Computed values

PaIr3 [Pm-3m] | r2SCAN meta-GGA | hull distance: 0.0 meV atom⁻¹ | cohesive energy: 7.83 eV atom⁻¹ | D(EF): 0.42 per eV per atom | Sommerfeld constant without mass enhancement: 4.00 mJ/(mol K²) | density: 20 g/cm3 | SOC-corrected formation energy: -0.917 eV atom⁻¹
Co2 La8 N1 [C2/m] | r2SCAN meta-GGA | hull distance: 78 meV atom⁻¹ | cohesive energy: 4.40 eV atom⁻¹ | D(EF): 0.87 per eV per atom | Sommerfeld constant without mass enhancement: 22.4 mJ/(mol K²) | density: 6.35 g/cm3
Co1 Sc1 Zr1 [Cmc21] | r2SCAN meta-GGA | hull distance: 116 meV atom⁻¹ | cohesive energy: 4.93 eV atom⁻¹ | D(EF): 0.94 per eV per atom | Sommerfeld constant without mass enhancement: 6.66 mJ/(mol K²) | density: 5.59 g/cm3
Y2Ni17 [P63/mmc] | r2SCAN meta-GGA | hull distance: 12 meV atom⁻¹ | cohesive energy: 4.77 eV atom⁻¹ | D(EF): 0.98 per eV per atom | Sommerfeld constant without mass enhancement: 44.1 mJ/(mol K²) | density: 8.39 g/cm3; vs measured: density 8.126 g/cm³ (from lattice constants)
Au4 Ge2 Y3 [C2/m] | r2SCAN meta-GGA | hull distance: 39 meV atom⁻¹ | cohesive energy: 4.64 eV atom⁻¹ | D(EF): 0.27 per eV per atom | Sommerfeld constant without mass enhancement: 5.67 mJ/(mol K²) | density: 10.43 g/cm3 | SOC-corrected formation energy: -0.905 eV atom⁻¹
Bi12 O20 Ti1 [I23] | r2SCAN meta-GGA | entropy of lattice vibrations at 50 K: 142 J/(mol K) | entropy of lattice vibrations at 100 K: 350 J/(mol K) | entropy of lattice vibrations at 200 K: 693 J/(mol K) | entropy of lattice vibrations at 298 K: 950 J/(mol K) | entropy of lattice vibrations at 600 K: 1472 J/(mol K) | entropy of lattice vibrations at 1000 K: 1878 J/(mol K)
Hg3 Ir1 K2 O6 [C2/m] | r2SCAN meta-GGA | hull distance: 71 meV atom⁻¹ | cohesive energy: 3.10 eV atom⁻¹ | D(EF): 0.09 per eV per atom | Sommerfeld constant without mass enhancement: 2.4 mJ/(mol K²) | density: 8.51 g/cm3 | SOC-corrected formation energy: -0.826 eV atom⁻¹
Fe1 Pt2 V1 [P4/mmm] | PBEsol+DMFT | electronic heat capacity coefficient: 26.312 mJ/(mol K²)
H2 S1 [Pbcm] | r2SCAN+rVV10 | entropy of lattice vibrations at 50 K: 9.0 J/(mol K) | entropy of lattice vibrations at 100 K: 23.4 J/(mol K) | entropy of lattice vibrations at 200 K: 46.2 J/(mol K) | entropy of lattice vibrations at 298 K: 63.0 J/(mol K) | entropy of lattice vibrations at 600 K: 97.5 J/(mol K) | entropy of lattice vibrations at 1000 K: 127.2 J/(mol K)
Fe13 Ir3 [P4/mmm] | r2SCAN meta-GGA | hull distance: 0.0 meV atom⁻¹ | cohesive energy: 5.26 eV atom⁻¹ | D(EF): 0.42 per eV per atom | Sommerfeld constant without mass enhancement: 15.7 mJ/(mol K²) | density: 10.85 g/cm3 | SOC-corrected formation energy: -0.134 eV atom⁻¹
Cr1 Mg1 O4 [Cmcm] | r2SCAN meta-GGA | lowest zone-center optical phonon frequency (negative if imaginary): 134.9 1/cm | mean linear expansion coefficient α at 300 K: 9.998 ppm/°C | thermodynamic Grüneisen parameter γth at 300 K: 0.842 | constant-pressure heat capacity (Cp) at 300 K: 106.32 J/(mol K) | entropy at 298.15 K: 101.10 J/(mol K)
ScNiZn [Pnma] | r2SCAN meta-GGA | hull distance: 20 meV atom⁻¹ | cohesive energy: 3.84 eV atom⁻¹ | D(EF): 0.49 per eV per atom | Sommerfeld constant without mass enhancement: 3.48 mJ/(mol K²) | density: 6.12 g/cm3